Task: estimate the DD-r²SCANH with spin-orbit coupling result for KTaI3Cl3 (R3m).
Answer: offset of the lowest direct gap above the band gap computed with DD-r²SCANH 0.00 eV

Task: estimate the DD-r²SCANH with spin-orbit coupling result for monoclinic LaPSeS<sub>3</sub> (#14).
Answer: offset of the lowest direct gap above the band gap computed with DD-r²SCANH 0.00 eV